First-principles data

[r2SCAN meta-GGA] AgB₃O₅ (Pna2₁, orthorhombic): bulk modulus = 112 GPa